First-principles data

YIn3N4 [Pm-3m] by PET-OMat-S (machine-learned potential) → unit cell volume (8 atoms) 108.6 Å³
WSCl4 [P-1] by rev-vdW-DF2 → unit cell volume (12 atoms) 302.8 Å³
Y5ScAl4 [P4/mmm] by PBEsol → unit cell volume 236.9 Å³, number of formula units Z 1, volume per atom 23.69 Å³
Pb2Cd2SeTe3 [Pmmm] by r2SCAN → unit cell volume 241.4 Å³, number of formula units Z 1
Mg2SnCdSe4 [C2/m] by r2SCAN → unit cell volume (Z = 2) 366.3 Å³
Ba5Hf2S11 [P1] by r2SCAN+rVV10 → unit cell volume 502.0 Å³, number of atoms in the cell 18, volume per atom 27.89 Å³
La2Mn2Al2C [C2/m] by r2SCAN → unit cell volume 292.4 Å³, number of formula units Z 2, volume per atom 20.89 Å³
USbBi [P4/nmm] by PBEsol → unit cell volume 163.6 Å³, number of formula units Z 2
alpha-Mg3Bi2 [P-3m1] by r2SCAN → unit cell volume (5 atoms) 138.9 Å³
Sc4GeAs3 [Pm-3m] by r2SCAN → unit cell volume (8 atoms) 165.0 Å³
Pb4SiC3 [P-6m2] by rev-vdW-DF2 → unit cell volume 182.1 Å³, number of formula units Z 1
Sr2S3 [I41md] by PBEsol+D3(BJ) → unit cell volume (Z = 4) 463.8 Å³